Simulation summary

crystal; space group; method; electrons' distance to the next band at their edge [eV]; holes' least distance to the next band, among the states near their edge [eV]; hole mass in the lightest direction [mₑ]; hole mass in the heaviest direction [mₑ]; distance from the holes' edge to the other spin's [eV]; holes' distance to the next band at their edge [eV]
Ag₂Al₂SeS₃; C2, #5; r²SCAN+rVV10; 0.73; 0.19; 1.43; 2.35; 0.00; 0.46